Formula  Space group  Functional  Conventional cell volume (hexagonal axes) [Å³]  Number of atoms in the cell
CaCdC2O6  R-3  PBE+D3  364.9  30